{"formula": "GaAl4Sb5", "sg": "Imm2", "xc": "DFT-HSE06", "theoretical least direct gap [eV]": 1.79, "observed": "Al0.8Ga0.2Sb (alloy, F-43m): band gap 1.49 eV (300 K, cast ingot, p-type 8.6e17 to 2.8e18 cm-3, optical)"}
{"formula": "KYBeF6", "sg": "#11", "xc": "DFT-r2SCAN", "elastic constant (C44) [GPa]": 45.2, "elastic constant (C55) [GPa]": 32.1, "elastic constant (C66) [GPa]": 18.0, "elastic constant (C15) [GPa]": -4.6, "elastic constant (C25) [GPa]": 8.6, "elastic constant (C35) [GPa]": 10.2}
{"formula": "langasite-type strontium tantalum gallium silicate", "xc": "DFT-r2SCAN", "electron Frohlich coupling": 3.27, "electron polaron binding [meV]": 185, "electron polaron mass [m_e]": 1.4, "mean longitudinal polar phonon [meV]": 54}
{"formula": "Li2AgSb(110) with a hexagonal BN(0001) overlayer", "xc": "r2SCAN+rVV10", "work of separation [J/m²]": 0.316, "shortest distance across [Å]": 2.29, "interface dipole [eV]": -1.23}
{"formula": "barium platinate (BaPtO3)", "sg": "#186", "xc": "DFT-HSE06", "electronic permittivity": 4.43, "refractive index": 2.10, "birefringence": 0.542, "reflectance below the gap": 0.127, "electronic polarisability [Å³ per formula unit]": 9.97}
{"formula": "SrLaAsSe", "sg": "R3m", "xc": "r2SCAN+rVV10", "energy above hull [meV/atom]": 65, "cohesive energy [eV/atom]": 5.03, "density [g/cm³]": 5.23}
{"formula": "Bi4SnS7", "sg": "#11", "xc": "r2SCAN+rVV10", "electron mass (along b) [m_e]": 0.18, "electron mass (at 20° from a) [m_e]": 0.51, "electron mass (at 8° from [101]) [m_e]": 2.3}
{"formula": "Sr2ScGaS5", "sg": "#36", "case": "missing S atom, 4a site at (0, 0.29, 0.02)", "xc": "r2SCAN with HSE06 band edges", "remark": "further charges may be stable", "zero phonon line (hole capture at charge +1) [eV]": 2.06, "mean phonon energy (hole capture at charge +1) [meV]": 28}
{"formula": "magnesium carbodiimide (MgCN2)", "sg": "#194", "case": "Si substitutional on N", "xc": "r2SCAN with HSE06 band edges", "remark": "further charges may be stable", "zero phonon line (electron capture at charge 0) [eV]": 1.65, "relaxation energy (electron capture at charge 0) [eV]": 0.70, "mean phonon energy (electron capture at charge 0) [meV]": 103, "lower bound on the Huang Rhys factor (electron capture at charge 0)": 6.8, "classical barrier to nonradiative capture (electron capture at charge 0) [eV]": 0.32, "emission peak if radiative (electron capture at charge 0) [eV]": 0.94}
{"formula": "Ba12Pd6Bi", "sg": "#204", "xc": "DFT-r2SCAN", "shear modulus [GPa]": 10.6, "Young's modulus [GPa]": 26.7, "Poisson ratio": 0.26, "density [g/cm³]": 5.56, "hydrostatic bulk modulus [GPa]": 18.4, "universal anisotropy index": 0.28}
{"formula": "La2MgNiO6", "sg": "#148", "case": "antisite La on the Mg sublattice", "xc": "DFT-HSE06", "remark": "further charges may be stable", "transition level above valence band (+1/0) [eV]": 1.76, "transition level below conduction band (+1/0) [eV]": 0.91}
{"formula": "ScPt2Si(132) surface", "sg": "#63", "xc": "r2SCAN+rVV10", "surface energy [J/m²]": 2.06}
{"formula": "Ho2Si4CN6", "sg": "#14", "case": "antisite N on the Si sublattice, Wyckoff 4e, x = 0.5, y = 0.52, z = 0.25", "xc": "DFT-HSE06", "remark": "further charges may be stable; 4f levels left out", "transition level above valence band (+1/0) [eV]": 2.31, "transition level below conduction band (+1/0) [eV]": 2.11, "transition level above valence band (0/-1) [eV]": 2.44, "transition level below conduction band (0/-1) [eV]": 1.98}
{"formula": "Ga(OH)2F", "sg": "#2", "xc": "vdW-DF3-opt2", "theoretical band gap [eV]": 3.94}
{"formula": "Pd6Ag5Sn", "sg": "P2/m", "xc": "DFT-r2SCAN", "lattice constant a [Å]": 4.685, "lattice constant b [Å]": 6.024, "lattice constant c [Å]": 7.003}
{"formula": "C15 CaNi2(100) surface", "sg": "#227", "case": "top layer half a layer of Ni, then Ca", "xc": "DFT-r2SCAN", "work function [eV]": 3.12}
{"formula": "MnSbO2(PO4)", "sg": "#60", "xc": "r2SCAN+U", "mean Bader basin volume (Mn) [Å³]": 10.3, "mean Bader basin volume (Sb) [Å³]": 8.8, "mean Bader basin volume (P) [Å³]": 2.7, "mean Bader basin volume (O) [Å³]": 12.5}
{"formula": "Mn2TaSe6", "sg": "C2/m", "xc": "r2SCAN+rVV10", "elastic constant (C11) [GPa]": 44.2, "elastic constant (C12) [GPa]": 12.1, "elastic constant (C13) [GPa]": 29.6, "elastic constant (C22) [GPa]": 112, "elastic constant (C23) [GPa]": 24.2, "elastic constant (C33) [GPa]": 77.8}
{"formula": "Ta2MnPd9", "sg": "#139", "case": "under uniaxial strain of +2.4% in the [100] direction", "xc": "DFT-r2SCAN", "remark": "not the ground state", "lattice constant c [Å]": 23.24, "density [g/cm³]": 12.48, "mean distance to the nearest neighbour [Å]": 2.748, "shortest distance from Pd to its first shell of neighbours [Å]": 2.738, "longest distance from Pd to its first shell of neighbours [Å]": 2.867, "mean transverse strain [%]": -0.701}
{"formula": "Sr2MnO2Cl2", "sg": "#139", "case": "under uniaxial strain of +1.6% in the [001] direction", "xc": "r2SCAN+rVV10", "density of states within about 0.2 eV of the Fermi level [states/eV per atom]": 0.139, "spin polarisation near the Fermi level [%]": -74.44, "largest spin moment on one atom [μB]": 4.193, "energy relative to the unstrained cell [meV/atom]": 1.244, "uniaxial stress, positive in tension [GPa]": 1.206}
{"formula": "In3Se4", "sg": "#12", "xc": "r2SCAN+rVV10", "volume [Å³ per atom]": 26.8}
{"formula": "manganese iron cyclotetraphosphate (MnFeP4O12)", "sg": "#15", "xc": "r2SCAN+U", "electrons per atom (filled shells, O 2p)": 4.9, "band centre from the valence band top (filled shells, O 2p) [eV]": -4.90}
{"formula": "InTaO4", "sg": "Pnc2", "xc": "r2SCAN shifted to the HSE06 gap", "refractive index at long wavelengths": 2.07, "electronic permittivity": 4.28, "refractive index at 589 nm": 2.11, "birefringence at long wavelengths": 0.096, "birefringence at 589 nm": 0.105, "Abbe number": 34}
{"formula": "Hf5Al", "sg": "#65", "xc": "DFT-HSE06", "remark": "without LO-TO splitting", "highest zone-center phonon frequency [cm⁻¹]": 237}